DFT results

At the PBEsol+SOC level, Fe1 O6 Ru1 Sr1 (P3̄1c) (remark: doubtful: the cells may be in different spin or electronic states, so their differences needn't come from the stated change) shows a net magnetic moment of 0.00 μB/formula unit.

According to rev-vdW-DF2, In3 Rh1 S6 (Fdd2) has a net magnetic moment of 0.00 μB/formula unit.

At the r2SCAN level, Co2 N3 Nb1 Sr1 (Cmcm) (remark: the magnetic order is undecided) shows a net magnetic moment of 0.00 μB/formula unit.

At the PBEsol+SOC level, Al4 Fe1 Mn3 (P4/mmm) shows a net magnetic moment of 6.04 μB/formula unit.

At the PBEsol level, Li1 Mg1 Sn1 (P6̄2m) shows a net magnetic moment of 0.00 μB/formula unit.

At the r2SCAN level, Sc10In3Bi3 (P-62m) shows a net magnetic moment of 1.3 μB/formula unit.

At the r2SCAN level, BaMnS2 (Pnma) shows a net magnetic moment of 0.00 μB/formula unit.

According to r2SCAN+rVV10, Hg4 Li8 Pb1 Sn3 Te16 (P4̄m2) has a net magnetic moment of 0.00 μB/formula unit.

At the r2SCAN level, As1 In1 Pt5 (P4/mmm) shows a net magnetic moment of 0.00 μB/formula unit.

According to PBEsol, As5 Cu4 U2 (I4/mmm) (remark: other calculations of this phase find no net moment) has a net magnetic moment of 3.48 μB/formula unit.

According to r2SCAN, VFeO2F2 (Pmc21) (remark: another spin order may be lower) has a net magnetic moment of 3.0 μB/formula unit.

At the PBEsol level, Cs1 Gd1 Hg1 Se3 (Cmcm) (remark: in its own antiferromagnetic order) shows a net magnetic moment of 0.00 μB/formula unit.